With HSE06, we obtain for NbSe$_{2}$ (P6$_{3}$/mmc) a magnitude of the largest Nb magnetic moment within atomic spheres of 0.58 μB.